## orthorhombic La₃AsS₆ (Cmc2₁, No. 36), neutral S-site vacancy, S-rich conditions
r2SCAN results
defect formation energy: 2.11 eV

## Hf3TaAl2C2 (P3m1)
HSE06 results
mean density of states in a window of roughly ±0.4 eV centred on EF: 0.234 states/eV per atom

## tetragonal BeCdSn₂As₄ (I4̄, No. 82), temperature: 300 K
r2SCAN+rVV10 results
frequency ω at which the normalized cumulative κL of 100 nm grains reaches 50%: 54 cm⁻¹
frequency ω at which the normalized cumulative κL of 100 nm grains reaches 90%: 120 cm⁻¹

## cubic Sc₆Sn₂B (Fm3̄m, No. 225)
r2SCAN results
density of states at the Fermi level with spin-orbit coupling: 0.61 per eV per atom

## trigonal Ga₄Al₂As₅Sb (P3m1, No. 156)
optB88-vdW results
theoretical energy gap: 0.00 eV

## Zr5Sb3P (P63/mcm)
r2SCAN results
lattice parameter a: 8.522 Å
lattice parameter c: 6.009 Å

## rhombohedral CdAlSbTe (R3m, No. 160)
r2SCAN+rVV10 results
remark: without LO-TO splitting
highest Γ-point phonon frequency: 305 cm⁻¹

## tetragonal Mg₂Pt (I4/mcm, No. 140)
r2SCAN results
minimum magnesium–platinum bond distance d_min: 2.71 Å

## CuIn5Se4S4 (P-42m)
HSE06 + spin-orbit coupling results
900 K thermoelectric power (TEP) without doping: -670 μV K⁻¹

## orthorhombic CsKLiBr₃ (Cmcm, No. 63)
r2SCAN+rVV10 results
electron DOS effective mass: 0.39 m_0
Nc at 300 K: 6.1e+18 cm^-3
energy of the next conduction band above the lowest one: 0.87 eV
hole mass: 3.7 m_0
hole density-of-states effective mass: 4.8 m_0
effective density of states at the valence band edge at 300 K: 2.6e+20 cm^-3

## BiAg2GaS4 (I-4)
HSE06 results
calculated density: 5.166 g/cm3
average nearest-neighbor distance ⟨dNN⟩: 2.418 Å
lattice parameter a: 5.883 Å
lattice parameter c: 11.57 Å
average of the 4 shortest interatomic distances from the Bi site: 2.700 Å

## NbCu2 (P6/mmm)
r2SCAN+rVV10 results
atomic volume: 13.6 Å^3/atom

## orthorhombic TiAuGaAl (Pmmm, No. 47)
r2SCAN results
Fermi-level DOS projected onto Ti 3d orbitals (per eV per Ti atom): 1.27
Fermi-level DOS projected onto Au 5d orbitals (per eV per Au atom): 0.18
Fermi-level DOS projected onto Ga 4s orbitals (per eV per Ga atom): 0.032
Fermi-level DOS projected onto Ga 4p orbitals (per eV per Ga atom): 0.16
Fermi-level DOS projected onto Al 3p orbitals (per eV per Al atom): 0.16

## BiMgNi2O6 (R3)
r2SCAN+U results
O 2p electron count per atom (filled states): 5.1
EF-referenced center of mass of the occupied O 2p partial DOS: -3.25 eV

## cubic Cr₆GaSi (Pm3̄, No. 200)
r2SCAN results
L* value: 79
a* coordinate in CIELAB color space: 1
color parameter b*: -1
CIELAB chroma C*: 2

## monoclinic CsLiSO₃·2H₂O (Cm, No. 8)
r2SCAN results
vibrational contribution to the free energy at 50 K: 151 meV atom⁻¹
vibrational contribution to the free energy at 100 K: 148 meV atom⁻¹
vibrational contribution to the free energy at 200 K: 137 meV atom⁻¹
vibrational contribution to the free energy at 298 K: 120 meV atom⁻¹
vibrational contribution to the free energy at 600 K: 41 meV atom⁻¹
vibrational contribution to the free energy at 1000 K: -111 meV atom⁻¹